Q: What does r2SCAN give for Cu3Te2Se (space group #44)?
A: The Cu 3d partial density of states at the Fermi level per eV per Cu atom is 0.41, the Te 5s partial density of states at the Fermi level per eV per Te atom is 0.014, the Te 5p partial density of states at the Fermi level per eV per Te atom is 1.07 and the Se 4p partial density of states at the Fermi level per eV per Se atom is 0.67.